First-principles data

monoclinic LuYTa₂O₈ (P2) was studied in r²SCAN, where its density equals 8.638 g/cm³, its mean nearest-neighbor separation equals 1.970 Å, its lattice constant a equals 5.085 Å, its b equals 5.441 Å, its lattice parameter c equals 5.269 Å and its interaxial angle β in the conventional cell equals 96.27 degrees.
Within r²SCAN, orthorhombic PaTcGe (Pnma) is found to have a bulk modulus of 141 GPa.
CuNb3Se6 (P63/mcm) was studied in r²SCAN, where its bulk modulus equals 70 GPa.
trigonal LaIr₂O₆ (P-31m) was studied in r²SCAN, where its F_vib including zero-point energy at 50 K equals 63 meV atom⁻¹, its F_vib including zero-point energy at 100 K equals 61 meV atom⁻¹, its F_vib including zero-point energy at 200 K equals 50 meV atom⁻¹, its F_vib including zero-point energy at 298 K equals 32 meV atom⁻¹, its F_vib including zero-point energy at 600 K equals -61 meV atom⁻¹ and its F_vib including zero-point energy at 1000 K equals -239 meV atom⁻¹.
the monoclinic Gd₂Fe₁₂P₇(100) surface (Pm) was studied in r²SCAN, where its surface formation energy equals 1.52 J m⁻².
In3Al2GaP5Bi (Cm) was studied in r²SCAN+SOC (remark: doubtful: it includes the strain energy of another functional's geometry), where its energy of mixing ΔE_mix (reference states: In₃Al₃P₅Bi and In₃Ga₃P₅Bi, both in space group Cm) equals 1.454 meV atom⁻¹.
Holes in Ba3TiSn2O9 (P-3m1) was studied in r²SCAN with spin–orbit coupling, where its S at carrier concentration 1e+18 cm⁻³ and T = 600 K equals 801 μV K⁻¹, its S at carrier concentration 1e+19 cm⁻³ and T = 600 K equals 603 μV K⁻¹, its S at carrier concentration 1e+20 cm⁻³ and T = 600 K equals 405 μV K⁻¹ and its S at carrier concentration 1e+21 cm⁻³ and T = 600 K equals 207 μV K⁻¹.
Within GGA-PBEsol, tetragonal TiCu₃In₄ (P4/mmm) is found to have an electronic DOS in a window of about ±0.2 eV centered on the Fermi energy of 0.519 states/eV per atom, an isotropic shear modulus μ (Hill approximation) of 31.64 GPa, a Hill Young's modulus EH of 85.91 GPa, an elastic stiffness c11 of 158.4 GPa, an elastic stiffness c12 of 59.16 GPa and an elastic stiffness c13 of 87.48 GPa.
C4H6CaN6O8P2 (P21/c) was studied in r²SCAN+rVV10, where its computed band gap Eg equals 5.44 eV.
the double perovskite calcium magnesium tungstate(010) surface (outermost layer O, subsurface O, from the bulk band edges) was studied in r²SCAN, where its surface ionisation energy equals 7.31 eV.
Within r²SCAN, MgIrGe2 (Cmcm) is found to have a 400–700 nm absorption cross section per volume of a sphere in water in the small-particle limit of 13 μm²/μm³ and a 700–1350 nm absorption cross section per volume of a sphere in water in the small-particle limit of 5.6 μm²/μm³.
Within N12, In2TaNbO8 (P2) is found to have an ε∞ (isotropic average) of 4.909 and a polarization-averaged long-wavelength refractive index of 2.216.